Q: What does hybrid DFT (HSE06) give for Ba1 F8 Mg2 Sr1 (I-4, tetragonal)?
A: The calculated minimum vertical gap between the valence and conduction bands is 8.91 eV and the calculated energy gap including spin-orbit interaction is 8.86 eV.

Task: estimate the hybrid DFT (HSE06) result for SiSe (R3m).
Answer: calculated minimum vertical gap between the valence and conduction bands 0.28 eV and calculated energy gap including spin-orbit interaction 0.09 eV

Q: What does hybrid DFT (HSE06) give for C16H16CuN2O5 (P-1, triclinic)?
A: The calculated minimum vertical gap between the valence and conduction bands is 3.83 eV.

Task: estimate the hybrid DFT (HSE06) result for Ca1 F11 Pa2 (Ibam, orthorhombic).
Answer: calculated minimum vertical gap between the valence and conduction bands 0.17 eV